Computed values

monoclinic Cd$_3$HgSe$_4$ (Pm, no. 6) (biaxially strained by -3.6% in the (100) plane, cell otherwise fixed) was studied in PBEsol, where its energy relative to the unstrained cell equals 30.03 meV/atom and its mean in-plane stress, positive in tension equals -4.916 GPa.